{"compound": "WNi", "space_group": "Pmma, No. 51", "method": "HSE", "unit cell volume (4 atoms) [Å³]": 51.89}
{"compound": "Ta₂InC", "space_group": "P6₃/mmc, No. 194", "method": "HSE", "unit cell volume (8 atoms) [Å³]": 123.5}
{"compound": "Li₄Cd₂CS₂", "space_group": "P4/mmm, No. 123", "method": "GGA-PBE", "volume of the unit cell (Z = 1) [Å³]": 142.7}
{"compound": "WTi₃SSe₇", "space_group": "P3m1, No. 156", "method": "r2SCAN+D3(BJ)", "cell volume V [Å³]": 256.6, "number of formula units Z": 1}